Crystal, Space group, Method, Result
C9H12O4, P-1, r2SCAN+rVV10, "electrons per atom (filled shells, C 2p) 2.7; band centre from the valence band top (filled shells, C 2p) -4.79 eV; electrons per atom (filled shells, H 1s) 0.7; band centre from the valence band top (filled shells, H 1s) -5.29 eV; electrons per atom (filled shells, O 2p) 4.6; band centre from the valence band top (filled shells, O 2p) -4.74 eV"
intermetallic Sc3Ru, Pnma, r²SCAN, "electrons per atom (filled shells, Sc 3d) 1.8; band centre from the Fermi level (filled shells, Sc 3d) -1.63 eV; electrons per atom (filled shells, Ru 4d) 7.7; band centre from the Fermi level (filled shells, Ru 4d) -2.38 eV"
intermetallic Sc2Zn2Ga, P4/mbm, r²SCAN, "electrons per atom (filled shells, Ga 4p) 3.2; band centre from the Fermi level (filled shells, Ga 4p) -2.34 eV"
K3Li2Ba3Al4O2(BO3)6F, P-62c, r²SCAN, "electrons per atom (filled shells, B 2p) 1.1; band centre from the valence band top (filled shells, B 2p) -4.14 eV; electrons per atom (filled shells, O 2p) 5.1; band centre from the valence band top (filled shells, O 2p) -2.46 eV; electrons per atom (filled shells, F 2p) 5.9; band centre from the valence band top (filled shells, F 2p) -2.31 eV"
SrYON, Pbcm, r²SCAN, "electrons per atom (filled shells, Y 4d) 1.5; band centre from the valence band top (filled shells, Y 4d) -1.91 eV; electrons per atom (filled shells, O 2p) 5.3; band centre from the valence band top (filled shells, O 2p) -3.05 eV; electrons per atom (filled shells, N 2p) 4.3; band centre from the valence band top (filled shells, N 2p) -1.33 eV"
CsEr2Cu3Se5, Cmcm, r²SCAN, "electrons per atom (filled shells, Cs 5p) 6.0; band centre from the valence band top (filled shells, Cs 5p) -8.65 eV; electrons per atom (filled shells, Er 5d) 2.0; electrons per atom (filled shells, Cu 3d) 9.8; band centre from the valence band top (filled shells, Cu 3d) -1.93 eV; electrons per atom (filled shells, Se 4p) 4.8"
intermetallic CoRhAl2, P4/mmm, r²SCAN, "electrons per atom (filled shells, Co 3d) 8.0; band centre from the Fermi level (filled shells, Co 3d) -2.06 eV; electrons per atom (filled shells, Rh 4d) 8.5; band centre from the Fermi level (filled shells, Rh 4d) -3.57 eV; electrons per atom (filled shells, Al 3p) 2.2; band centre from the Fermi level (filled shells, Al 3p) -4.48 eV"
barium magnesium tin antimonide Ba2Mg4Sn3Sb, P-4m2, r²SCAN, "electrons per atom (filled shells, Sb 5s) 1.8; band centre from the Fermi level (filled shells, Sb 5s) -9.53 eV; electrons per atom (filled shells, Sb 5p) 4.2; band centre from the Fermi level (filled shells, Sb 5p) -2.89 eV"
intermetallic Mg6PdZn5, P2/m, r²SCAN, "electrons per atom (filled shells, Pd 4d) 9.7; band centre from the Fermi level (filled shells, Pd 4d) -3.38 eV; electrons per atom (filled shells, Zn 3d) 10; band centre from the Fermi level (filled shells, Zn 3d) -7.72 eV"
lanthanum indium antimonide La6InSb, P4/mmm, r²SCAN, "electrons per atom (filled shells, La 5d) 2.3; band centre from the Fermi level (filled shells, La 5d) -1.20 eV; electrons per atom (filled shells, La 4f) 0.1; band centre from the Fermi level (filled shells, La 4f) -0.86 eV; electrons per atom (filled shells, In 5s) 1.2; band centre from the Fermi level (filled shells, In 5s) -5.24 eV"
magnesium mercury zinc selenide Mg2HgZn2Se5, I-4m2, r2SCAN+rVV10, "electrons per atom (filled shells, Hg 5d) 10; band centre from the valence band top (filled shells, Hg 5d) -6.32 eV; electrons per atom (filled shells, Zn 3d) 10; band centre from the valence band top (filled shells, Zn 3d) -6.40 eV; electrons per atom (filled shells, Se 4p) 5.2; band centre from the valence band top (filled shells, Se 4p) -2.29 eV"
Ca10V3O12(PO4)3F2, P-6, r²SCAN, "electrons per atom (filled shells, F 2p) 5.8; band centre from the valence band top (filled shells, F 2p) -2.61 eV"